Calculated properties

We ran DFT (r2SCAN) on Cs2BiF6 (Fm-3m) and found that its cell volume V (Z = 4) is 800.2 Å³.
When TiTaGaC (P63mc) is calculated with DFT (PBE), the cell volume V is 112.2 Å³ and the number of formula units Z is 2.
We ran hybrid DFT (HSE06) on FeVTe2 (P-3m1) and found that its cell volume V is 92.84 Å³ and its number of formula units Z is 1.
When Zn3CdS4 (P-43m) is calculated with PET-OMAD-S (machine-learned potential), the cell volume V is 164.1 Å³ and the number of formula units Z is 1.